With r²SCAN, we obtain for MnIrCoAl (F$\bar{4}$3m, #216) a unit cell volume of 203.1 Å³ and a number of formula units Z of 4.
Calculations on CoP (Pnma) with r2SCAN+D4 yield a unit-cell volume of 89.52 Å³ and a number of formula units Z of 4.
Calculations on LaNi2S4 (I41/a) with HSE yield a volume of the unit cell of 543.6 Å³, a number of formula units Z of 4 and a volume per atom of 19.41 Å³.
Calculations on trigonal Li$_2$ZrF$_6$ with GGA-PBEsol yield a unit cell volume of 99.54 Å³ and a number of formula units Z of 1.
Calculations on MgNi$_2$P (Pnma, #62) with GGA-PBEsol yield a unit cell volume of 199.2 Å³ and a number of formula units Z of 4.
With GGA-PBEsol, we obtain for Hg$_2$ZnSSe$_2$ (P3m1, #156) a unit-cell volume (Z = 2) of 305.2 Å³.
Calculations on Zr2Ge (I4/mcm) with r²SCAN yield a cell volume V (12 atoms) of 240.3 Å³.
Calculations on Sr$_2$AlBiO$_6$ (Fm$\bar{3}$m, #225) with GGA-PBEsol yield a volume of the unit cell of 502.0 Å³, a number of formula units Z of 4 and a volume per atom of 12.55 Å³.